First-principles data

We ran VASP (PBEsol with hybrid band edges) on GaAs with 40% AlAs, doped with 10^18.3 cm⁻³ Mg, grown at 850 °C with anion share 0.42 and found that its log10 of the holes per cm³ is 18.16, its acceptor level is 0.0353 eV, its log10 of the compensating charge per cm³ is 16.44 and its supersaturation is -0.0783 eV.
We ran r2SCAN on calcium magnesium silicide [Pnma, #62] and found that its electronic permittivity by r2SCAN is 15.82.
When intermetallic EuPt3In [R-3m, #166] is calculated with PBE, the net moment is 0.00 μB per atom.
When Rb2S3 [Cmc21] is calculated with HSE06, the calculated least direct gap is 2.45 eV.
When MoTaNbC3 (molybdenum tantalum niobium carbide) [I4mm, #107] is calculated with PBEsol, the volume is 10.7 Å³ per atom.
When MgPt5Se [P4/mmm] is calculated with phonons alone in r²SCAN, at 300 K, the mean free path of electrons at 300 K in r2SCAN is 11.9 nm.
We ran PBEsol on GeSi4 [R3m] and found that its volume is 20.5 Å³ per atom.
We ran PBEsol on cadmium selenite [R-3c, #167] (remark: without LO-TO splitting) and found that its top optical phonon is 586 cm⁻¹.
When ScInN2 [P3m1] is calculated with HSEsol, the calculated band gap is 2.45 eV.
We ran Boltzmann equation in r²SCAN+rVV10 on IrI2Cl [C2/m, #12] and found that its mean lattice thermal conductivity at 300 K by the Boltzmann equation in r2SCAN is 5.24 W/(m K), its lattice thermal conductivity in its worst direction at 300 K by the Boltzmann equation in r2SCAN is 1.05 W/(m K) and its share of the lattice thermal conductivity that is tunnelling between modes at 300 K by the Boltzmann equation in r2SCAN is 1 %.
We ran our DFT code (PBEsol) on Si: the Si(001) surface with 1 B and 2 Si added, structure a91b6a and found that its energy from the start is -0.13 eV.
When sodium tetrahydroxocuprate(II) [P2_1/c, #14] is calculated with r2SCAN, the density is 2.82 g/cm³, the energy above competing phases is 25 meV/atom and the cohesive energy is 3.64 eV/atom.
When ThNi2As2 (thorium nickel arsenide) [P4/nmm, #129] is calculated with the learned potential PET-OMATPES, at its own relaxed structure and not DFT's, the volume in a learned potential, at its own relaxed structure is 16.61 Å³ per atom, the formation energy in a learned potential, at its own relaxed structures is -0.891 eV per atom and the energy above rivals in a learned potential, at its own relaxed structures is 13 meV per atom.
We ran MS2 on MgBeSe2 (magnesium beryllium selenide) [P3m1, #156] and found that its mean electron mass is 0.25 electron masses.
We ran PET-MAD on the (100) face of thorium oxyselenide [P4/nmm, #129] and found that its adsorption energy of whole H2O by a learned potential, which relaxed the structures is -1.38 eV.
When Mo3O3Cl11 [Cm, #8] is calculated with r²SCAN+U+rVV10, the calculated least direct gap is 0.63 eV.